DFT results

C6H4MoN6O8Zn2 [I-42m] | r²SCAN+rVV10 and r²SCAN | maximum piezoelectric energy-harvesting figure of merit (FOM): 0.26 GPa